{"formula": "tetragonal InGaSb₂(100) [zincblende (110)]/tetragonal AgInS₂(101) junction", "xc": "r2SCAN+rVV10", "work of separation [J/m²]": 0.75, "shortest distance across [Å]": 2.55, "interface dipole [eV]": -0.85}
{"formula": "Cmcm InPO4(010) on Pmc21 InGaN2(110) [wurtzite (10-10)]", "xc": "r2SCAN+rVV10", "work of separation [J/m²]": 2.32, "shortest distance across [Å]": 1.86, "interface dipole [eV]": 3.05}